r2SCAN+rVV10 run on NbMoO4 (space group P21) finished: magnetic moment = 0.00 μB per formula unit
r2SCAN+rVV10 run on monoclinic GaAlS₃ (space group Cc, monoclinic) finished: magnetic moment = 0.00 μB per formula unit
PBEsol run on monoclinic MnFe₇Pd₆Ni₂ (space group C2, monoclinic) (remark: another spin order may be lower) finished: magnetic moment = 26.45 μB per formula unit
r2SCAN+rVV10 run on monoclinic ThAs₃N (space group P2₁/m, monoclinic) finished: magnetic moment = 0.00 μB per formula unit
r²SCAN run on orthorhombic CaAgCuCl₄ (space group Imma, orthorhombic) finished: magnetic moment = 0.00 μB per formula unit
r2SCAN+rVV10 run on Ag18Bi5PtSe18 (space group P1) finished: magnetic moment = 0.00 μB per formula unit
HSEsol run on vacancy-ordered double perovskite Rb₂PtCl₆ finished: magnetic moment = 0.00 μB per formula unit
HSE06 run on monoclinic Na₆Ta₄O₁₃ (space group P2₁, monoclinic) finished: magnetic moment = 0.00 μB per formula unit
r2SCAN+rVV10 run on orthorhombic BiCuSe₂ (space group Pnma, orthorhombic) finished: magnetic moment = 0.00 μB per formula unit
r²SCAN run on BaPbAlSbO6 (space group F-43m) finished: magnetic moment = 0.00 μB per formula unit
HSE06 run on trigonal SrCu₂SiS₄ (space group P3₁21, trigonal) finished: magnetic moment = 0.00 μB per formula unit
r2SCAN+U run on monoclinic Fe₁₃O₂₀ (space group P2₁/c, monoclinic) finished: magnetic moment = 0.00 μB per formula unit
r2SCAN+rVV10 run on rhombohedral B₆Sb (space group R3̄m, rhombohedral) finished: magnetic moment = 0.00 μB per formula unit
HSE06+D3 run on hexagonal CaC₂ (space group P6₃/mmc, hexagonal) finished: magnetic moment = 0.00 μB per formula unit
r²SCAN run on tetragonal BiAl₂SbO₆ (space group P4/m, tetragonal) finished: magnetic moment = 0.00 μB per formula unit
PBEsol run on monoclinic Li₃Cu₂O₄ (space group C2/m, monoclinic) (remark: other calculations of this phase find no net moment) finished: magnetic moment = 0.94 μB per formula unit
PBE run on hexagonal PrRu₂Be₃ (space group P6/mmm, hexagonal) (remark: 4f moments left out) finished: magnetic moment = 0.00 μB per formula unit
PBEsol+SOC run on trigonal EuCd₂Sb₂ (space group P3̄m1, trigonal) finished: magnetic moment = 6.93 μB per formula unit
rev-vdW-DF2 run on Cu2MoI6 (space group R-3) (remark: another spin order may be lower) finished: magnetic moment = 2.01 μB per formula unit
r²SCAN run on Ti2W3C3 (space group R-3m) finished: magnetic moment = 0.00 μB per formula unit
r2SCAN+U run on orthorhombic LiMnFeO₄ (space group Pmn2₁, orthorhombic) finished: magnetic moment = 0.00 μB per formula unit
r2SCAN+rVV10 run on VMnNi6 (space group Cmmm) finished: magnetic moment = 3.91 μB per formula unit
HSE06 run on tetragonal Pt₂Ni₃ (space group I4/mmm, tetragonal) finished: magnetic moment = 3.33 μB per formula unit
r²SCAN run on monoclinic TaAu₅ (space group C2/m, monoclinic) finished: magnetic moment = 0.00 μB per formula unit
r²SCAN run on Cs3TlV2O6F2 (space group C2) finished: magnetic moment = 0.00 μB per formula unit
r2SCAN+U+rVV10 run on tetragonal Tl₁₆La₁₆PdTi₁₅O₆₄ (space group P4mm, tetragonal) finished: magnetic moment = 0.00 μB per formula unit
GAM run on rhombohedral ZnCrF₆ (space group R3̄, rhombohedral) finished: magnetic moment = 2.0 μB per formula unit
r2SCAN+rVV10 run on rhombohedral TlAlO₂ (space group R32, rhombohedral) finished: magnetic moment = 0.00 μB per formula unit
r2SCAN+rVV10 run on hexagonal Zr₅Sb₃ (space group P6₃/mcm, hexagonal) finished: magnetic moment = 1.31 μB per formula unit
r2SCAN+rVV10 run on monoclinic NaMgPO₄ (space group Pc, monoclinic) finished: magnetic moment = 0.00 μB per formula unit
PBEsol run on NaRu3Si2 (space group P6/mmm) (remark: another spin order may be lower) finished: magnetic moment = 1.45 μB per formula unit
r2SCAN+rVV10 run on tetragonal BaMnSn (space group P4/nmm, tetragonal) finished: magnetic moment = 0.00 μB per formula unit